Compound  Symmetry  Case  Functional  Remark  Result
cubic NiRhCuSn  F-43m  -  DFT-r2SCAN  -  real part of the relative permittivity at 633 nm -1.0; ε<sub>2</sub> at 633 nm 13
LuCoO<sub>3</sub> perovskite  -  -  DFT-r2SCAN  -  crystallographic density D<sub>x</sub> 9.44 g/cm3; energy above the convex hull of competing phases 19 meV per atom; E<sub>coh</sub> per atom 6.10 eV/atom
Li4W2Mn3H18  Imm2  -  DFT-r2SCAN  -  volume per atom 6.4 Å3/atom
orthorhombic GaTaO<sub>4</sub>  Cmmm  under uniaxial strain of +3% in the [100] direction  DFT (LDA)  -  computed E<sub>g</sub> (direct) 1.565 eV
monoclinic Li<sub>3</sub>LaU<sub>2</sub>Se<sub>6</sub>  C2/m  -  DFT-r2SCAN  -  4p orbital population per Se atom (occupied states) 4.7; centre of gravity of the occupied Se 4p states with respect to the top of the valence band -3.44 eV
orthorhombic CaAg<sub>2</sub>TeS<sub>4</sub>  Imma  -  DFT-r2SCAN  -  DOS at E<sub>F</sub> with SOC 0.06 per eV per atom
ZrO2  Pca21  interstitial Mg  r2SCAN with HSE06 band edges  further charges may be stable  E<sub>ZPL</sub> (hole capture, initial charge +1) 4.56 eV; Franck-Condon shift d<sub>FC</sub> for capture of a hole by a center of charge +1 1.09 eV; mean energy of the phonons coupled to hole capture by a centre of charge +1 58 meV; lower bound on the Huang–Rhys factor S for hole capture in charge state +1 18.8; classical NMP hole-capture barrier (initial charge state +1) 2.76 eV; emission maximum assuming radiative hole capture by a center of charge +1 3.47 eV
cubic TaMnRuSi  F-43m  -  DFT-HSE06  -  computed lowest direct bandgap 1.17 eV; computed band gap in the presence of spin-orbit coupling 0.55 eV; computed minimum vertical band gap in the presence of SOC 1.12 eV
YTlSSe  P-6m2  -1.2% uniaxial strain along [0001]  LC-ωPBE  -  lowest optical phonon frequency at Γ (imaginary shown as negative) 34.56 cm^-1
orthorhombic FrTbCdSe<sub>3</sub>  Cmcm  -  r2SCAN+rVV10  -  E(VB) − E(VB−1) 0.00 eV
triclinic Ce<sub>2</sub>U<sub>3</sub>O<sub>10</sub>  P-1  -  r2SCAN+U  -  cerium site moment 0.55 μ_B
Ta2Rh6B  Fm-3m  -  DFT-r2SCAN  -  unscreened intraband plasma energy 3.27 eV; lowest plasmon excitation energy 11.13 eV; solar absorptance at zero transmittance 44 %; light transmittance τ<sub>v</sub> of a 10 nm layer 12 %; average interband ε₂ between 800 and 2500 nm 34
rhombohedral Hf<sub>2</sub>V<sub>3</sub>Al  R-3m  -  DFT-r2SCAN  -  bulk modulus B 113 GPa
orthorhombic Ag<sub>2</sub>GeS<sub>3</sub>  Cmc2<sub>1</sub>  Ag 3d5/2 level  DFT-HSE06  -  binding energy relative to the valence band maximum 364.93 eV
orthorhombic MnSeO<sub>4</sub>  Cmcm  -  r2SCAN+U  -  CBM effective mass 0.50 m₀
triclinic InICl<sub>2</sub>  P-1  -  DFT-HSE06  -  computed lowest direct bandgap 3.59 eV; computed band gap in the presence of spin-orbit coupling 3.39 eV; computed minimum vertical band gap in the presence of SOC 3.41 eV